Computed values

* Mg$_2$HfZrN$_4$ (P2/m): PET-OMat-S (machine-learned potential) unit cell volume 91.86 Å³, number of formula units Z 1
* Sn3SiGe4 (Amm2): SCAN unit cell volume (16 atoms) 430.5 Å³